Within HSE06, Au₂IBr (P4̄2₁m, #113) is found to have a calculated Eg (direct) of 2.44 eV.

Within r2SCAN+U, Sr₃TiTcO₇ (I4mm, #107) is found to have a calculated Eg (direct) of 1.45 eV.

Within r2SCAN+rVV10, In₂Ge₃Se₂Cl₂ (P3̄m1, #164) is found to have a calculated Eg (direct) of 1.00 eV.

UO₂(OH) (I4/m, #87) was studied in r2SCAN+U, where its calculated Eg (direct) equals 2.21 eV.